Calculations on SrLa2SnO6 in R3, no. 146 with LDA yield a theoretical minimum direct band gap of 3.897 eV. Calculations on C6H6CdN4 in P-1, no. 2 with r²SCAN+rVV10 yield a pressure coefficient of the band gap dE_g/dP of -154 meV/GPa, a theoretical band gap volume deformation potential of 1.69 eV, a theoretical change in the smallest direct energy gap per unit volumetric strain of 1.57 eV and an inverse volume compressibility of 11.0 GPa. Calculations on chalcopyrite BeGeP2 with r²SCAN+rVV10 yield a net magnetization of 0.0 μB per atom. With r2SCAN, we obtain for Ag3IrF6 in P2_1/c, no. 14 a ⟨q_Bader⟩(Ag) of 0.80 e, a ⟨q_Bader⟩(Ir) of 1.70 e and a ⟨q_Bader⟩(F) of -0.68 e. With r²SCAN + spin-orbit coupling, we obtain for positive charge carriers (holes) in Sn7GeO16 in Immm, no. 71 a Seebeck coefficient S at T = 900 K and doping concentration 1e+18 cm⁻³ of 691 μV K⁻¹, a Seebeck coefficient S at T = 900 K and doping concentration 1e+19 cm⁻³ of 493 μV K⁻¹, a Seebeck coefficient S at T = 900 K and doping concentration 1e+20 cm⁻³ of 296 μV K⁻¹ and a Seebeck coefficient S at T = 900 K and doping concentration 1e+21 cm⁻³ of 113 μV K⁻¹. Calculations on Na3TiV3O8 in C2/m, no. 12 with r²SCAN+U yield an effective mass of electrons at an angle of 11° to the crystallographic a axis of 1.8 m_0, an effective electron mass in the b direction of 2.4 m_0 and an effective electron mass at 11° to the ab-plane normal of 5.7 m_0. With r²SCAN+rVV10, we obtain for ZrSb in P6_3/mmc, no. 194 a reflectivity (450 nm) of 43 %, a reflectivity (550 nm) of 45 %, a reflectivity (633 nm) of 41 % and a reflectivity (650 nm) of 41 %. Calculations on AlSiS in R-3m with r²SCAN+rVV10 yield an upper limit of the phonon spectrum of 525 cm^-1, an average phonon wavenumber of 296 cm^-1, a Debye temperature θD from the average phonon frequency of 567 K, a largest phonon DOS gap of 27 cm^-1, a zero-point energy (ZPE) of 55.0 meV/atom and an isochoric specific heat capacity (298 K) of 0.711 J/g·K. Calculations on SrSnB12 in Fm-3m, no. 225 with HSE06 yield a theoretical band-gap energy of 0.9 eV. Calculations on F-43m AlAs(110) on R-3 CaPtF6(01-12) with r²SCAN+rVV10 with HSE06 band edges yield a VBM of AlAs relative to CaPtF6 of 3.43 eV and a CBM of AlAs relative to CaPtF6 of 0.761 eV. Calculations on HoPdZn in P-62m with r²SCAN with the coupling to phonons yield a Sommerfeld coefficient γ (r2SCAN, SOC-corrected where applicable) of 8.14 mJ/(mol K²). Calculations on AlHf4N3 in P6_3/mmc, no. 194 with r2SCAN yield a G of 135 GPa, a Young's modulus of elasticity of 333 GPa, a Poisson's ratio (μ) of 0.23, a density ρ of 11.9 g/cm^3, an inverse volume compressibility of 205 GPa and a universal anisotropy of 0.11. With r²SCAN+rVV10 with HSE06 band edges, we obtain for the C2/c Bi2Ti4O11 (20-1)/P-3m1 HfS2 (0001) heterojunction a VBM of Bi2Ti4O11 relative to HfS2 of 0.168 eV and a CBM of Bi2Ti4O11 relative to HfS2 of 1.88 eV. Calculations on Ba3Sr2Ca4Mg3Si6O24 in P3, no. 143 with r2SCAN yield an energy above the hull (EAH) of 5 meV/atom, an atomization energy per atom of 6.10 eV atom⁻¹ and a density ρ of 4.29 g/cm^3. Calculations on Ca3Ge2P4 in P2_1/c, no. 14 with r²SCAN + spin-orbit coupling (remark: The undoped crystal's own electrons and holes change the coefficient by 10 μV/K or more up to 10¹⁸ per cm³ at 900 K, and the second set's often at heavier doping and lower temperature too. Those values hang on the gap, and on giving electrons and holes the same relaxation time. r2SCAN usually makes a gap too narrow. HSE06 gives these bands a gap of 1.37 eV) yield an undoped thermopower S at 600 K with relaxation time inversely proportional to the DOS of 288 μV K⁻¹ and an undoped thermopower S at 900 K with relaxation time inversely proportional to the DOS of 130 μV K⁻¹. Calculations on Ca2GaRhO6 in P2_1/c, no. 14 with r2SCAN yield a G of 77.8 GPa, a Young's modulus of elasticity of 203 GPa, a Poisson's ratio (μ) of 0.31, a density ρ of 5.22 g/cm^3, an inverse volume compressibility of 177 GPa and a universal anisotropy of 0.10. Calculations on V2O3F3 in P1, no. 1 with HSE06 yield a theoretical smallest direct gap of 3.02 eV. Calculations on the interface of Ge with Si0.21875Ge0.6875Sn0.09375, (001) orientation, at the in-plane lattice constant of Ge with HSE06 + spin-orbit coupling yield a CBM of Si0.21875Ge0.6875Sn0.09375 relative to Ge of 0.0416 eV, a VBM of Ge relative to Si0.21875Ge0.6875Sn0.09375 of -0.00426 eV, a theoretical Eg(Ge) of 0.716 eV and a theoretical Eg(Si0.21875Ge0.6875Sn0.09375) of 0.753 eV. Calculations on the point defect Vac_O in MgTi2O2(PO4)2 in P2_1/c, no. 14 (on the 4e position, fractional coordinates 0.23, 0.16, 1.0) with r²SCAN with HSE06 band edges (remark: further charges may be stable) yield a N_unpaired (q = +2) of 0.00 and a N_unpaired (q = +1) of 1. Calculations on a freestanding sheet of GeSbTe3 in R3m, no. 160 (3-layer slab) with LDA yield a cleavage energy Ecl of 0.4 J m⁻². With r2SCAN, we obtain for Y2Fe2Al in Immm a resistivity–mean free path product along the worst axis of 30.2 ×10⁻¹⁶ Ω m². With r²SCAN+rVV10, we obtain for R-3c Cr2O3(0001) on R-3c AlF3(0001), fit 2 a W_sep of 2.13 J m⁻², a closest atomic contact across the interface of 1.85 Å and an interfacial dipole shift of -2.44 eV. Calculations on CsRbV2Cl8 in R-3 with r²SCAN+U+rVV10 yield an in-plane (ab) hole effective mass of 14 m_0 and a mh* along c of 12 m_0. With r2SCAN, we obtain for the (111) Y3GaN surface in Pm-3m, no. 221 (top layer a half layer of N, then Y3Ga) a work function of 3.9 eV. With r2SCAN, we obtain for Ti4Se5S in C2/m an electric field gradient Vzz at S of -1.02 ×10²¹ V/m², an EFG asymmetry (S) of 0.25, a magnitude of CQ(S) of 1.70 MHz and a highest NQR transition frequency for S of 0.861 MHz. With HSE06, we obtain for Mg3HgZn4Se8 in P3m1, no. 156 (-3% biaxial strain parallel to (0001)) an a-axis lattice constant of 4.011 Å, a c of 27.69 Å, a density ρ of 5.023 g/cm^3, a mean nearest-neighbor separation of 2.483 Å, a shortest Zn–neighbor distance in the first coordination shell of 2.456 Å and a longest Zn–X distance (X = first-shell neighbor) of 2.469 Å. Calculations on Co substituting for Ag in AgNiTe2 in R-3m (1 in 7) with r²SCAN+rVV10 yield a substitution energy of 1.0 eV. Calculations on Sr7Hf(BO3)6 in R-3 with r2SCAN yield a vibrational free energy at 50 K of 85 meV/atom, a vibrational free energy at 100 K of 83 meV/atom, a vibrational free energy at 200 K of 73 meV/atom, a vibrational free energy at 298 K of 55 meV/atom, a vibrational free energy at 600 K of -32 meV/atom and a vibrational free energy at 1000 K of -199 meV/atom. Calculations on B2 YZn in Pm-3m with r2SCAN yield a number of 4d electrons per yttrium atom in filled states of 2.5, a mean energy of the filled yttrium 4d states measured from the Fermi level of -1.74 eV, a number of 3d electrons per zinc atom in filled states of 9.9 and a mean energy of the filled zinc 3d states measured from the Fermi level of -7.18 eV. With r²SCAN + spin-orbit coupling, we obtain for CuAlGeTe4 in I-4 (remark: The undoped crystal's own electrons and holes change the coefficient by 10 μV/K or more up to 10¹⁸ per cm³ at 300 K, up to 10¹⁹ at 600 K and up to 10²⁰ at 900 K, and the second set's often at heavier doping and lower temperature too. Those values hang on the gap, and on giving electrons and holes the same relaxation time. r2SCAN usually makes a gap too narrow. HSE06 gives these bands a gap of 0.56 eV) an intrinsic carrier density at room temperature of 2.5e+17 cm⁻³, an intrinsic carrier density at 600 K of 4.5e+18 cm⁻³ and an intrinsic carrier density at 900 K of 1.8e+19 cm⁻³. With HSE06, we obtain for Fe3Br8 in C2/m, no. 12 a theoretical band-gap energy of 2.7 eV. With r²SCAN+rVV10, we obtain for Ba2CuAsP in Pmmn, no. 59 a ⟨q_Bader⟩(Ba) of 1.31 e, a ⟨q_Bader⟩(Cu) of 0.00 e, a ⟨q_Bader⟩(As) of -1.30 e and a ⟨q_Bader⟩(P) of -1.33 e.